Compound & Symmetry & Theory & Remark & Result \\
\hline
fluorite-type Ga$_2$Pt & Fm$\bar{3}$m & PBE & - & unit cell volume (12 atoms) 217.0 Å³; volume per atom 18.08 Å³ \\
CaSr$_4$Te$_5$ & I4/mmm & r²SCAN & - & unit cell volume 734.1 Å³; number of formula units Z 2 \\
elemental ruthenium (Ru) & Fm$\bar{3}$m & r²SCAN & - & volume of the unit cell (4 atoms) 54.45 Å³; volume per atom 13.61 Å³ \\
Na3SbSeS3 & R3m & PBE & - & unit cell volume (hexagonal axes) 595.5 Å³; number of formula units Z 3 \\
TaCu$_2$AgS$_4$ & P$\bar{4}$2m & r²SCAN & - & unit cell volume (Z = 1) 183.4 Å³; volume per atom 22.93 Å³ \\
SnSr$_3$Te$_4$ & R$\bar{3}$m & r²SCAN+rVV10 & - & cell volume V (hexagonal axes, Z = 3) 862.1 Å³ \\
Ge$_5$Si & P3m1 & GFN1-xTB (tight binding) & - & unit cell volume 143.6 Å³; number of atoms in the cell 6 \\
CuTi$_2$ & Cmcm & r²SCAN & - & cell volume V (Z = 4) 182.0 Å³ \\
Al$_2$CaSiO$_6$ & C2/c & r²SCAN & - & cell volume 541.2 Å³; number of formula units Z 4 \\
VTiCN & R3m & PET-OMAD-S (machine-learned potential) & - & volume of the unit cell (hexagonal axes, 12 atoms) 108.8 Å³ \\
Mo$_7$C$_2$ & Pmn2$_1$ & r²SCAN & - & volume of the unit cell (Z = 8) 973.4 Å³ \\
CdTh5Se4 & I4/m & r²SCAN+rVV10 & - & unit cell volume 542.2 Å³; number of formula units Z 2 \\
GePTe & Pnna & r²SCAN+rVV10 & - & volume of the conventional unit cell 693.1 Å³; number of formula units Z 8 \\
SnSi$_5$N$_8$ & Pm & PBEsol & - & cell volume V (14 atoms) 158.8 Å³ \\
AlAgPdHf & F$\bar{4}$3m & LDA & - & unit cell volume 259.0 Å³; number of formula units Z 4; volume per atom 16.19 Å³ \\
In$_2$Zr$_6$N & Fm$\bar{3}$m & r²SCAN & - & volume of the unit cell (Z = 4) 730.4 Å³; volume per atom 20.29 Å³ \\
Ir$_7$Fe$_{16}$Ti$_6$ & Fm$\bar{3}$m & PBE & - & unit cell volume (116 atoms) 1616 Å³ \\
Cu$_7$V & Fm$\bar{3}$m & HSE06 & - & volume of the unit cell 403.4 Å³; number of atoms in the cell 32 \\
Nb$_4$VN$_5$ & P$\bar{6}$m2 & WC & - & volume of the conventional unit cell 103.3 Å³; number of atoms in the cell 10 \\
Ga$_5$P$_4$As & R3m & PET-OMat-S (machine-learned potential) & - & cell volume V (hexagonal axes) 642.8 Å³; number of formula units Z 3; volume per atom 21.43 Å³ \\
BaLaFeTiO6 & I-4 & r²SCAN & not the ground state & unit-cell volume 249.3 Å³; number of atoms in the cell 20; volume per atom 12.46 Å³ \\
Rh$_5$Pt & P$\bar{6}$2m & PBEsol & - & unit cell volume 82.87 Å³; number of atoms in the cell 6; volume per atom 13.81 Å³ \\
tungsten(VI) sulfide (WS$_3$) & Pm$\bar{3}$m & PBE & - & cell volume V 101.8 Å³; number of atoms in the cell 4 \\
cubic gallium(III) antimonide & - & CHGNet 0.3.0+D3(BJ) (machine-learned potential) & - & unit cell volume 226.5 Å³; number of formula units Z 4; volume per atom 28.31 Å³ \\
LaOS & Cmce & r²SCAN+rVV10 & - & conventional cell volume (24 atoms) 463.7 Å³ \\
SnTiBa$_2$O$_6$ & P4mm & PBE & - & unit cell volume (Z = 1) 140.9 Å³ \\
Ag$_3$PSe$_4$ & P$\bar{4}$3m & HSE06 & - & cell volume (8 atoms) 205.3 Å³ \\
Ti$_4$SiC$_2$N$_3$ & R3m & PBEsol & - & cell volume V (hexagonal axes, 30 atoms) 278.6 Å³; volume per atom 9.288 Å³ \\
In$_2$RhAu & P4/mmm & vdW-DF3-opt1 & - & cell volume (4 atoms) 71.64 Å³ \\
NaScV3O5 & Pm & r²SCAN+U & - & volume of the conventional unit cell (40 atoms) 430.4 Å³ \\
ZnNiSc$_2$ & Fm$\bar{3}$m & r²SCAN & - & conventional cell volume 271.6 Å³; number of formula units Z 4 \\
ZnRh$_3$W$_2$ & P4/mmm & r²SCAN & - & unit cell volume (Z = 1) 85.25 Å³; volume per atom 14.21 Å³ \\